Computed values

| Crystal | Symmetry | Method | Result |
|---|---|---|---|
| Sc4AlN5 | R-3m | DFT (r2SCAN) | conventional cell volume (hexagonal axes) 324.7 Å³; number of formula units Z 3 |
| ZnZr(PO₄)₂ | I-4m2, no. 119 | DFT (r2SCAN) | cell volume V (24 atoms) 251.0 Å³; volume per atom 10.46 Å³ |
| cubic barium titanium oxide | Pm-3m, no. 221 | DFT (PBEsol) | unit cell volume (5 atoms) 62.97 Å³ |
| GaBNP | P3m1, no. 156 | PET-MAD-S 1.6 (machine-learned potential) | unit cell volume (Z = 1) 47.11 Å³ |
| TlGaPAs | P3m1, no. 156 | PET-OMAD-S (machine-learned potential) | volume of the conventional unit cell (4 atoms) 99.49 Å³; volume per atom 24.87 Å³ |
| PbSiGe₂ | Cm, no. 8 | RPBE | cell volume V 456.4 Å³; number of formula units Z 4 |
| WRhPt | Imm2, no. 44 | r²SCAN+SOC | volume of the unit cell 88.34 Å³; number of formula units Z 2 |
| C₅H₇N₁₁O₆ | P-1, no. 2 | rVV10 | unit cell volume 568.2 Å³; number of atoms in the cell 58 |
| K₂SnSi₃O₉ | R3, no. 146 | DFT (r2SCAN) | unit cell volume (hexagonal axes, 90 atoms) 1327 Å³; volume per atom 14.74 Å³ |
| Be2PN3 | Cmc21 | r²SCAN+D3(BJ)-ATM | unit cell volume (Z = 4) 186.0 Å³; volume per atom 7.752 Å³ |
| L12 Pt3In | Pm-3m | DFT (PBEsol) | unit-cell volume 63.24 Å³; number of atoms in the cell 4 |
| Nb₂WAl | P4/mmm, no. 123 | DFT (PBEsol) | unit cell volume (4 atoms) 66.21 Å³ |
| rhombohedral antimony tritelluride | - | r²SCAN+D3 | conventional cell volume (hexagonal axes) 491.4 Å³; number of atoms in the cell 15 |
| YHO | Pnma | r²SCAN+D4 | volume of the conventional unit cell 148.8 Å³; number of formula units Z 4 |
| ordered Rb₁.₅Na₀.₅PaTe₃ | C2/m, no. 12 | r²SCAN+rVV10 | unit cell volume (24 atoms) 923.0 Å³ |
| strontium titanium oxide | P4mm, no. 99 | DFT (PBEsol) | unit cell volume (Z = 1) 59.09 Å³ |